Computed values

We ran r2SCAN+rVV10 on wurtzite ZnTe and found that its electron DOS effective mass is 0.12 mₑ, its electron effective density of states (Nc) at 300 K is 1.1e+18 cm^-3, its ΔE to next CB is 0.05 eV, its effective mass of holes is 0.72 mₑ, its mh* (DOS) is 1.1 mₑ and its NV (300 K) is 3.1e+19 cm^-3. When ZnTe (zincblende, F-43m) is measured, the hole mass is 0.65 m_e (300 K).
When hexagonal Ce3Ga3Ge2O10S3 (P-62c) is calculated with r2SCAN+D3, the m_spin(Ce) is 0.94 Bohr magnetons.
We ran HSE06 on O_N in beta-Ca3Al2N4 (site (0.16, 0.07, 0.58), multiplicity 8, Wyckoff letter f) and found that its (1+/0) donor level above the valence band is 3.69 eV and its donor ionization energy (1+/0) is 0.06 eV.
When BaEuAu2 (Pmn21) is calculated with r²SCAN, the mean atoms-in-molecules (AIM) basin volume for Ba is 29.1 Å³, the mean atoms-in-molecules (AIM) basin volume for Eu is 22.6 Å³ and the mean atoms-in-molecules (AIM) basin volume for Au is 34.5 Å³.
We ran r²SCAN on V_Si (q = 0) in A15 Mo3Si (under silicon-rich conditions) and found that its formation energy E_f is 3.66 eV.
We ran r2SCAN+rVV10 on monoclinic C6H5BF2O2 (P2_1/c) and found that its energy spacing of the two uppermost valence bands is 0.00 eV.
We ran r²SCAN on the (10-11) surface of hexagonal LaAu2 (P6/mmm) (Au-terminated, with La beneath) and found that its displacement of surface gold atoms away from the middle of the slab is -0.22 Å.
We ran r2SCAN with HSE06 band edges on La on Ca's site in Ca3Ga2N4 (C2/c) (site 8f at 0.12 0.36 0.54, in the growth that favours it most) (remark: further charges may be stable) and found that its ΔHf (EF = E_VBM + Eg/2) is 0.57 eV.
We ran r2SCAN+U on Ba2NiTeO6 (R-3m) and found that its Ni-projected spin moment magnitude from a calculation with spin-orbit coupling is 1.68 Bohr magnetons.
When electrons in LaF3 (P63/mmc) is calculated with HSE06+SOC (remark: The electrons are so heavy that they may hop rather than move in bands, which the calculation assumes), the Seebeck coefficient (1e+18 cm⁻³ doping, 300 K) is -757 μV/K, the Seebeck coefficient (1e+19 cm⁻³ doping, 300 K) is -559 μV/K, the Seebeck coefficient (1e+20 cm⁻³ doping, 300 K) is -362 μV/K and the Seebeck coefficient (1e+21 cm⁻³ doping, 300 K) is -173 μV/K.
When electrons in Na2U2SiO8F2 (I41/amd) is calculated with r2SCAN+SOC (remark: The electrons are so heavy that they may hop rather than move in bands, which the calculation assumes), the maximum PF/τ at 300 K is 4.7 ×10¹⁰ W/(m K² s), the maximum PF/τ at 600 K is 3.3 ×10¹⁰ W/(m K² s) and the maximum PF/τ at 900 K is 2.5 ×10¹⁰ W/(m K² s).
When hexagonal Ti3GaN2 (P6_3/mmc) is calculated with BLYP (remark: doubtful: it includes the strain energy of another functional's geometry), the formation energy from the elements is -1.29 eV per atom.